Simulation summary

CuGaTeSe in Cc, No. 9, magnesium at the copper position, growth conditions most conducive to defect formation
functional: r²SCAN+rVV10 with HSE06 band edges
E_f(q = +1, EF = E_VBM): 0.19 eV
E_f(q = 0, EF = E_VBM): 1.54 eV
E_f(q = -1, EF = E_VBM): 3.08 eV

rubidium diuranate in P2₁/c, No. 14
functional: DFT (r2SCAN)
44 component of the elastic stiffness tensor in Voigt notation: 29.7 GPa
55 component of the elastic stiffness tensor in Voigt notation: 33.2 GPa
66 component of the elastic stiffness tensor in Voigt notation: 39.6 GPa
15 component of the elastic stiffness tensor in Voigt notation: -5.2 GPa
25 component of the elastic stiffness tensor in Voigt notation: -22.7 GPa
35 component of the elastic stiffness tensor in Voigt notation: -14.6 GPa

Zr₂Al₄C₅ in R3̄m, No. 166
functional: HSE06 + SOC
σ/τ at zero doping and T = 300 K: 83 ×10¹⁸ per Ω m s
σ/τ at zero doping and T = 600 K: 84 ×10¹⁸ per Ω m s
σ/τ at zero doping and T = 900 K: 87 ×10¹⁸ per Ω m s

antifluorite potassium hexabromoplatinate(IV), (110) surface plane, terminated by 2 Br, with K₂PtBr₂ beneath, from the bulk band edges
functional: r²SCAN+rVV10
surface IP: 6.87 eV

InPuCl4 in C2/c
functional: r²SCAN+U
cell volume per atom: 32.2 Å^3/atom

hexagonal La2O3 in P-3m1, Ge on La's site next to N on O's site
functional: DFT (r2SCAN)
remark: the host may rearrange around Ge_La–N_O(-2)
metastable (2-/1-) defect level above the top of the valence band: 2.43 eV
metastable (3-/2-) defect level above the top of the valence band: 4.08 eV

P4ON6 in Pnnm, C on O's site
functional: r²SCAN with HSE06 band edges
zero-phonon line (ZPL) for electron capture at q = 0: 3.22 eV
relaxation energy for electron capture in charge state 0: 0.99 eV
average vibrational quantum for electron capture by a centre of charge 0: 102 meV
lower bound on the Huang–Rhys factor S for electron capture in charge state 0: 9.6
classical barrier height Eb for radiationless electron capture at defect charge 0: 1.27 eV
luminescence band maximum for radiative capture of an electron by the defect with charge 0: 2.24 eV

MgZnTe2 in I-42d, Li on Mg's site
functional: hybrid DFT (HSE06)
(0/1+) defect level above the top of the valence band: 0.09 eV
(0/1+) defect level below the bottom of the conduction band: 2.70 eV
(1-/0) defect level above the top of the valence band: 0.11 eV
(1-/0) defect level below the bottom of the conduction band: 2.68 eV

Fd-3m ScNi2(111) on R-3c Ga2O3(0001)
functional: r²SCAN+rVV10
remark: this method failed a lab check: work of separation
work of separation W_sep: 4.08 J/m^2

CaCuF₄ in I4/mcm, No. 140
functional: derived from the RPA on the spins' coupling (on r²SCAN+U's orbitals)
remark: too small to rank the orders
RPA stabilization energy of the lowest antiferro- or ferrimagnetic order over FM: -1 meV per magnetic atom

Ca₃Sn₂Si₄O₁₄ in C2/c, No. 15
functional: DFT (r2SCAN)
DOS effective mass md* of the conduction band: 2.1 m₀
electron effective density of states (Nc) at room temperature: 7.4e+19 per cm³
energy of the next conduction band above the lowest one: 0.14 eV
effective hole mass: 12 m₀
hole DOS mass mdh: 15 m₀
effective density of states for holes at room temperature: 1.4e+21 per cm³

YCu₅(0001) on an InF₃(0001) substrate
functional: r²SCAN+rVV10 with HSE06 band edges
remark: this method failed a lab check: a barrier's change between two metals on one substrate
Ec − EF at the interface: 0.168 eV
EF − Ev at the interface: 6.27 eV

CuAl3P2Se2 in P-4m2, Se vacancy, in the growth that favours it most
functional: r²SCAN with HSE06 band edges
defect formation energy at mid-gap: 2.38 eV

Fe₂Al in Cmcm, No. 63
functional: DFT (r2SCAN)
44 component of the elastic stiffness tensor in Voigt notation: 42.4 GPa
55 component of the elastic stiffness tensor in Voigt notation: 126 GPa
66 component of the elastic stiffness tensor in Voigt notation: 127 GPa

Rb₃Ca(AsO₄)₂ in C2/m, No. 12
functional: r²SCAN shifted to the HSE06 gap
theoretical E_onset − Eg: 0.11 eV
threshold energy for direct absorption of 10 per micrometer: 2.61 eV
589 nm absorption coefficient due to k-conserving transitions: 0.00 per μm
ideal solar cell efficiency for a 0.5 μm thick absorber with direct absorption only: 10.6 %

ScAuZn11 in C2/m
functional: DFT (r2SCAN)
44 component of the elastic stiffness tensor in Voigt notation: 68.7 GPa
55 component of the elastic stiffness tensor in Voigt notation: 54.4 GPa
66 component of the elastic stiffness tensor in Voigt notation: 49.6 GPa
15 component of the elastic stiffness tensor in Voigt notation: 2.2 GPa
25 component of the elastic stiffness tensor in Voigt notation: 3.2 GPa
35 component of the elastic stiffness tensor in Voigt notation: 1.2 GPa

dihafnium nitride(101̄0) slab in P3̄m1, No. 164, thickness t = 8.3 Å
functional: r²SCAN+SOC
theoretical E_gap: 0.00 eV

Ti3NiIr2Zn2Al in Amm2
functional: DFT (r2SCAN)
D(EF): 0.65 per eV per atom

magnesium oxide, iron interstitial
functional: DD-RSH-CAM
remark: further charges may be stable
(2+/3+) defect level above the top of the valence band: 2.61 eV
(2+/3+) defect level below the bottom of the conduction band: 5.96 eV
(1+/2+) defect level above the top of the valence band: 5.64 eV
(1+/2+) defect level below the bottom of the conduction band: 2.93 eV

Tl₃VSe₄ in I4̄3m, No. 217
functional: DFT (r2SCAN)
remark: signs depend on the cell's orientation
second-harmonic generation coefficient d14: 24.6 pm/V

LaAsTe in Pnma, No. 62
functional: r²SCAN + SOC
remark: The undoped crystal's own electrons and holes change the coefficient by 10 μV/K or more up to 10¹⁸ per cm³ at 300 K, up to 10¹⁹ at 600 K and up to 10²⁰ at 900 K, and the second set's often at heavier doping and lower temperature too. Those values hang on the gap, and on giving electrons and holes the same relaxation time. r2SCAN usually makes a gap too narrow. HSE06 gives these bands a gap of 0.39 eV
intrinsic Seebeck coefficient along the a axis at 600 K: 38 uV/K
intrinsic Seebeck coefficient along the a axis at 900 K: 48 uV/K
thermoelectric power of the undoped crystal parallel to the b axis at room temperature: -49 uV/K
thermoelectric power of the undoped crystal parallel to the b axis at 600 K: -22 uV/K
thermoelectric power of the undoped crystal parallel to the b axis at 900 K: -22 uV/K

Cr2Ga in I4/mcm
functional: MACE-MPA-0 (machine-learned potential)
formation enthalpy: 0.25 eV per atom

UCoGa₅ in P4/mmm, No. 123, neutral uranium antisite on the cobalt site, 28-atom supercell, elemental reference states
functional: DFT (PBEsol)
remark: doubtful
E_f: 5.29 eV

Si₄₃Te₃₂S₂₅ glass
functional: r²SCAN with HSE06's shift
remark: a learned potential made the glass; this method failed a lab check: Tauc gap, between like materials
theoretical Tauc gap: 1.678 eV